Calculated properties

* ordered ScGa0.5Al1.5 [R-3m]: PET-MAD-S 1.6 (machine-learned potential) frequency of the lowest Γ-point optical mode (negative values denote imaginary frequencies) 134.3 cm-1
* Rb3NaAuICl2 [Pm], +1.5% shear strain between [100] and [010]: PBEsol frequency of the lowest Γ-point optical mode (negative values denote imaginary frequencies) 27.60 cm-1
* Ge20H46N2O2Zn2 [P-1]: rVV10 frequency of the lowest Γ-point optical mode (negative values denote imaginary frequencies) 23.53 cm-1
* SnH3Br [Cmc2_1]: rVV10 frequency of the lowest Γ-point optical mode (negative values denote imaginary frequencies) 28.61 cm-1
* Cd3ZnSTe3 [R3m], +3% biaxial strain in the (11-20) plane, other dimensions held: HSE06 frequency of the lowest Γ-point optical mode (negative values denote imaginary frequencies) 28.83 cm-1
* AuGaSSe [P63mc]: r²SCAN+D3(BJ) frequency of the lowest Γ-point optical mode (negative values denote imaginary frequencies) 10.96 cm-1
* MnAl5 [P-62m], +0.5% biaxial strain in the (0001) plane: vdW-DF3-opt1 frequency of the lowest Γ-point optical mode (negative values denote imaginary frequencies) 161.7 cm-1
* NaIn2I3 [Immm]: PBEsol frequency of the lowest Γ-point optical mode (negative values denote imaginary frequencies) 16.98 cm-1, mean electronic dielectric constant ε∞ 6.558, orientationally averaged refractive index in the long-wavelength limit 2.561
* Ta3C2 [R-3c]: PBEsol frequency of the lowest Γ-point optical mode (negative values denote imaginary frequencies) 121.9 cm-1, ab-plane electron-phonon resistivity at 300 K 61.95 μΩ cm, phonon-limited electrical resistivity ρc at 300 K 27.99 μΩ cm, EPC constant λ 0.729, electron mean free path (EMFP) at 300 K 3.092 nm
* Na4CuI5 [Immm]: r2SCAN frequency of the lowest Γ-point optical mode (negative values denote imaginary frequencies) -81.66 cm-1
* TeAsCl [P6_3mc], +2.4% uniaxial strain along [1-100]: HSE06+D3 frequency of the lowest Γ-point optical mode (negative values denote imaginary frequencies) 19.19 cm-1
* thallium oxychloride [Pmmn]: rev-vdW-DF2 frequency of the lowest Γ-point optical mode (negative values denote imaginary frequencies) 51.37 cm-1, isotropic average of the lattice thermal conductivity tensor at 300 K 3.099 W/mK, isotropic average of the lattice thermal conductivity tensor at 300 K in the absence of isotopic disorder 3.111 W/mK
* W3Cr5 [P4/mmm]: PET-OMat-S (machine-learned potential) frequency of the lowest Γ-point optical mode (negative values denote imaginary frequencies) 68.96 cm-1
* Sr2GaPO6 [Fm-3m]: r2SCAN frequency of the lowest Γ-point optical mode (negative values denote imaginary frequencies) 140.6 cm-1, isotropic average of the lattice thermal conductivity tensor at 300 K 8.474 W/mK, isotropic average of the lattice thermal conductivity tensor at 300 K in the absence of isotopic disorder 8.507 W/mK
* SrMgCu2Ag2 [P-3m1]: PBEsol frequency of the lowest Γ-point optical mode (negative values denote imaginary frequencies) 61.47 cm-1
* CdSe [Fm-3m], +2.4% biaxial strain in the (110) plane: HSE06 frequency of the lowest Γ-point optical mode (negative values denote imaginary frequencies) 29.37 cm-1